Calculated properties

compound; space group; system; functional; remark; result
orthorhombic Ca2Pt5AuAl4; Cmmm; -0.75% uniaxial strain along [001]; PBEsol; doubtful; density of states within about 0.4 eV of the Fermi energy 0.297 states/eV per atom
orthorhombic Pb4SeTeS2; Cmmm; -; PBEsol; -; calculated bandgap 0.00 eV
rhombohedral NaBiF6; R-3; neutral Na monovacancy, 32-atom cell; PBEsol; doubtful: it relaxed to a cell whose proportions differ from the given one's by over 8%; "calculated max. energy gap near E_F 3.156 eV; calculated energy separation between the highest filled and lowest empty states 0.000 eV"
monoclinic SrSe2; C2/c; -; r²SCAN+rVV10; -; bulk modulus B_0 40 GPa
tetragonal MoZnAl2; I-4m2; (112) slab; r2SCAN; -; γ_surf 1.94 J/m2
rhombohedral MnSiTe3; R-3; -; r²SCAN+rVV10; -; bulk modulus B_0 30 GPa
trigonal CuHf2BTe2; P3m1; (0001) slab; r2SCAN; -; γ_surf 0.66 J/m2
bcc Ca; -; (110) slab, Ca-terminated, with Ca beneath; r2SCAN; -; outward relaxation of surface Ca atoms relative to the slab center -0.14 Å
triclinic RuMo2Se4; P-1; Ru monovacancy, in the growth that favours it most; r²SCAN with HSE06 band edges; further charges may be stable; defect formation energy E^f for a mid-gap Fermi level 2.62 eV
Ti3Ru4Ge; Pmmm; neutral Ru vacancy, site 1h at 0.5 0.5 0.5, Ru-rich; r2SCAN; -; "unrelaxed formation energy E_f 2.39 eV; ΔM_net 0.0 μ_B"
trigonal LaMgPt2Ga2; P-3m1; -; r2SCAN; -; "Drude plasma frequency 5.10 eV; rms Fermi velocity ⟨v_F²⟩^(1/2) 5.87 ×10⁵ m/s; ρ_0λ product 12.3 ×10⁻¹⁶ Ω m²; minimum plasma frequency 3.04 eV; ħω_p (max) 5.86 eV; product of bulk resistivity and mean free path (ρ_0λ) along the optimal axis 9.78 ×10⁻¹⁶ Ω m²"
orthorhombic TaFe3Ni2; Fmm2; -; PBEsol; -; atomic volume 12.2 Å³ per atom